crystal, symmetry, functional, result
Cs2Sn2O3 (cesium tin oxide), #166, r²SCAN+rVV10, "unit cell volume (hexagonal axes, 21 atoms) 532.1 Å³"
thenardite (Na2SO4), Fddd, PBEsol, unit cell volume (56 atoms) 707.7 Å³